Calculated properties

formula	symmetry	case	functional	result
tetragonal intermetallic Ba₂Mg₄InSn₃	P-4m2, tetragonal	-	r2SCAN	optical absorption per unit volume of a small spherical particle in water between 400 and 700 nm 11 μm²/μm³; optical absorption per unit volume of a small spherical particle in water between 700 and 1350 nm 7.8 μm²/μm³
cubic intermetallic W₇Ir	Pm-3, cubic	-	PBEsol	incompressibility 328 GPa
BaMg4Au2	P42/mnm	-	r2SCAN	Drude plasma energy ħΩ_p 4.11 eV; Fermi velocity vF (rms) 5.90 ×10⁵ m/s; ρ·λ 19.2 ×10⁻¹⁶ Ω m²; minimum plasma energy ħω_p 3.51 eV; max. plasma freq. 5.09 eV; ρ0λ along the best axis 14.5 ×10⁻¹⁶ Ω m²
tetragonal barium tantalum tin oxide Ba₂TaSnO₆	P4/mmm, tetragonal	-	r2SCAN	incompressibility 131 GPa
L10 FeNi	P4/mmm, tetragonal	+1.5% biaxial strain in the (110) plane	EAM (force field)	lowest optical-branch frequency at the BZ center (negative for an imaginary mode) 288.7 1/cm
trigonal BiF₃	-	-	r2SCAN	mean Bader effective charge QB of Bi 2.32 e; mean Bader effective charge QB of F -0.77 e
monoclinic B₁₀Ba₂H₂Na₂O₁₉	C2, monoclinic	-	r2SCAN	elastic stiffness C44 10.4 GPa; elastic stiffness C55 59.5 GPa; elastic stiffness C66 63.6 GPa; elastic stiffness C15 -13.5 GPa; elastic stiffness C25 -0.6 GPa; elastic stiffness C35 -2.8 GPa
CaMgPb	Pnma	(112) surface	r2SCAN	specific surface energy 0.72 J/m2